DFT results

Q: What does PBEsol+DMFT give for CoB (space group P-6m2)?
A: The γ_el is 3.000 mJ/(mol K²).
When CoB (Pnma) is measured, the Sommerfeld coefficient is 0.66 mJ/(mol K²).

Q: What does PBEsol+DMFT give for WCr2PtC (space group P4/mmm) (-0.5% biaxial strain in the (001) plane)?
A: The γ_el is 19.390 mJ/(mol K²).